Task: estimate the HSE06+D3 result for Mn2O3 (space group Pbca).
Answer: unit-cell volume 820.8 Å³ and number of formula units Z 16

Task: estimate the DFT (r2SCAN) result for CdPt$_{3}$ (space group Pm$\bar{3}$m).
Answer: volume of the conventional unit cell 64.20 Å³ and number of atoms in the cell 4

Q: What does r2SCAN+rVV10 give for TeS2 (space group P-3m1)?
A: The unit cell volume (Z = 1) is 73.62 Å³.

Task: estimate the PET-MAD-S 1.6 (machine-learned potential) result for HfTi2Te3H6 (space group Cm).
Answer: unit-cell volume (Z = 2) 313.5 Å³